Calculated properties

Task: estimate the r²SCAN result for tetragonal hafnium titanate (HfTiO4) in I4_1/amd, tetragonal.
Answer: volume of the unit cell (24 atoms) 289.7 Å³

Task: estimate the r2SCAN+rVV10 result for rhombohedral AgCoS2 in R3m, rhombohedral.
Answer: volume of the unit cell (hexagonal axes) 193.8 Å³ and number of atoms in the cell 12

Q: What does GGA-PBEsol give for tetragonal Ba2CuFeO3S in P4/nmm, tetragonal?
A: The volume of the unit cell (Z = 2) is 255.0 Å³.

Task: estimate the LDA result for orthorhombic Hg4SSe2Te in Amm2, orthorhombic.
Answer: volume of the unit cell 458.2 Å³ and number of atoms in the cell 16

Task: estimate the r²SCAN result for orthorhombic Cu2Mg7Te27Zn19 in Imm2, orthorhombic.
Answer: volume of the unit cell (110 atoms) 3203 Å³

Task: estimate the r²SCAN result for rhombohedral AlFe3Ga in R-3m, rhombohedral.
Answer: volume of the unit cell (hexagonal axes) 409.8 Å³, number of atoms in the cell 30 and volume per atom 13.66 Å³

Q: What does r²SCAN give for orthorhombic CeGaNi4 in Cmmm, orthorhombic?
A: The volume of the unit cell is 167.5 Å³ and the number of formula units Z is 2.

Task: estimate the MACE-MPA-0 (machine-learned potential) result for monoclinic Bi4CsO8RbTl2 in C2, monoclinic.
Answer: volume of the unit cell 830.3 Å³ and number of atoms in the cell 32

Q: What does r2SCAN+rVV10 give for rhombohedral AlNZr2 in R-3m, rhombohedral?
A: The volume of the unit cell (hexagonal axes, 12 atoms) is 195.8 Å³.

Q: What does BEEF-vdW give for tetragonal MoRh2Ru4Ta in P4/mmm, tetragonal?
A: The volume of the unit cell (Z = 1) is 117.2 Å³.

Task: estimate the rVV10 result for In4P3Sb in Pmm2.
Answer: volume of the unit cell (8 atoms) 232.5 Å³ and volume per atom 29.07 Å³

Q: What does r2SCAN+D3 give for trigonal Br9Rb3Sb2 in P-3m1, trigonal?
A: The volume of the unit cell (Z = 1) is 502.6 Å³.

Q: What does GGA-PBE give for Fe5Ni3Pt2 in R-3m?
A: The volume of the unit cell (hexagonal axes) is 385.7 Å³ and the number of atoms in the cell is 30.

Task: estimate the r2SCAN+D4 result for cubic aluminium antimonide (AlSb) in Pa-3, cubic.
Answer: volume of the unit cell 426.9 Å³ and number of atoms in the cell 16

Q: What does GGA-PBEsol give for trigonal Ge2Sn in P3m1, trigonal?
A: The volume of the unit cell is 320.2 Å³ and the number of formula units Z is 4.

Q: What does optB86b-vdW give for LiSbO2 in C2/c?
A: The volume of the unit cell is 243.4 Å³ and the number of formula units Z is 4.